Computed values

YAuGeTe₃ (P2₁/m) by r2SCAN+rVV10 => cell volume V (Z = 2) 348.8 Å³, volume per atom 29.07 Å³
Ni2Cu3Al3 (P4mm) by r²SCAN => unit cell volume (Z = 1) 98.04 Å³, volume per atom 12.25 Å³